SnAlInF6 (Cm, no. 8) | r2SCAN+rVV10 | CV,m at 50 K: 58.5 J/(mol K) | CV,m at 100 K: 105.3 J/(mol K) | CV,m at 200 K: 163.8 J/(mol K) | CV,m at 298 K: 190.8 J/(mol K) | CV,m at 600 K: 214.2 J/(mol K) | CV,m at 1000 K: 220.5 J/(mol K)
FeNbB4 (Pbam, no. 55) | r2SCAN | energy above the hull (EAH): 118 meV atom⁻¹ | cohesive energy Ec: 6.35 eV per atom | density of states at the Fermi level: 0.36 per eV per atom | γ_band: 5.16 mJ/(mol K²) | ρ: 6.40 g/cc
La2OTe2 (Ibam, no. 72) | r2SCAN+rVV10 | CV,m at 50 K: 54.0 J/(mol K) | CV,m at 100 K: 88.5 J/(mol K) | CV,m at 200 K: 111.0 J/(mol K) | CV,m at 298 K: 118.0 J/(mol K) | CV,m at 600 K: 123.0 J/(mol K) | CV,m at 1000 K: 124.0 J/(mol K)
TaNiTe5 (Cmcm) | PBEsol+DMFT at 600 K with a fixed double counting | smaller of the magnetic-ion shares of the valence and conduction band edge states in DMFT, taken as 0 when no gap exists or a wide band sets it: 0.00 % | electronic heat capacity coefficient by DMFT: 4.34 mJ/(mol K²)
ZnIrNiTi (F-43m, no. 216) | r2SCAN | energy above the hull (EAH): 26 meV atom⁻¹ | cohesive energy Ec: 5.07 eV per atom | density of states at the Fermi level: 0.66 per eV per atom | γ_band: 6.24 mJ/(mol K²) | ρ: 11.3 g/cc | spin-orbit-corrected formation energy per atom: -0.579 eV per atom
RuTeSe (P213) | r2SCAN | vibrational contribution to the entropy at 50 K: 5.4 J/(mol K) | vibrational contribution to the entropy at 100 K: 25.2 J/(mol K) | vibrational contribution to the entropy at 200 K: 63.6 J/(mol K) | vibrational contribution to the entropy at 298 K: 90.3 J/(mol K) | vibrational contribution to the entropy at 600 K: 141.0 J/(mol K) | vibrational contribution to the entropy at 1000 K: 178.8 J/(mol K)
Mn6CrV5 (Immm, no. 71) | r2SCAN | energy above the hull (EAH): 0.0 meV atom⁻¹ | cohesive energy Ec: 4.05 eV per atom | density of states at the Fermi level: 0.48 per eV per atom | γ_band: 13.6 mJ/(mol K²) | ρ: 6.54 g/cc
PtCo (001) surface (P4/nmm, no. 129), 14.4 Å film | PBEsol+DMFT | coefficient of the T-linear term in the electronic heat capacity: 46.02 mJ/(mol K²)